At the r²SCAN level, Ba$_2$CuZnO$_4$ (#123) shows an elastic stiffness constant C$_{11}$ of 148 GPa, an elastic stiffness constant C$_{12}$ of 56.7 GPa, an elastic stiffness constant C$_{13}$ of 39.8 GPa, an elastic stiffness constant C$_{33}$ of 108 GPa, an elastic stiffness constant C$_{44}$ of 11.5 GPa and an elastic stiffness constant C$_{66}$ of 47.0 GPa.

According to r²SCAN, HfPdCu (I4mm) has an elastic stiffness constant C$_{11}$ of 206 GPa, an elastic stiffness constant C$_{12}$ of 153 GPa, an elastic stiffness constant C$_{13}$ of 117 GPa, an elastic stiffness constant C$_{33}$ of 301 GPa, an elastic stiffness constant C$_{44}$ of 65.5 GPa and an elastic stiffness constant C$_{66}$ of 114 GPa.